DFT results

r2SCAN run on Al₄RhGe (I4₁/amd, no. 141) finished: plasma frequency = 4.98 eV, rms Fermi velocity = 8.20 ×10⁵ m/s, resistivity times mean free path = 17.5 ×10⁻¹⁶ Ω m², lowest plasma frequency = 4.89 eV, highest plasma frequency = 5.15 eV, resistivity times mean free path along best axis = 17.1 ×10⁻¹⁶ Ω m²
r2SCAN+rVV10 run on Bi₄Ca₁₀O₃ (I4/mmm, no. 139) finished: plasma frequency = 2.12 eV, rms Fermi velocity = 3.25 ×10⁵ m/s, resistivity times mean free path = 38.1 ×10⁻¹⁶ Ω m², lowest plasma frequency = 0.69 eV, highest plasma frequency = 2.55 eV, resistivity times mean free path along best axis = 26.6 ×10⁻¹⁶ Ω m²
r2SCAN run on Pd₁₂TaZr₃ (P4/mmm, no. 123) finished: plasma frequency = 2.43 eV, rms Fermi velocity = 2.61 ×10⁵ m/s, resistivity times mean free path = 25.8 ×10⁻¹⁶ Ω m², lowest plasma frequency = 1.99 eV, highest plasma frequency = 2.62 eV, resistivity times mean free path along best axis = 21.0 ×10⁻¹⁶ Ω m²
r2SCAN run on Sc2IrCu (P4/mmm) finished: plasma frequency = 5.27 eV, rms Fermi velocity = 5.79 ×10⁵ m/s, resistivity times mean free path = 10.4 ×10⁻¹⁶ Ω m², lowest plasma frequency = 4.45 eV, highest plasma frequency = 5.64 eV, resistivity times mean free path along best axis = 9.06 ×10⁻¹⁶ Ω m²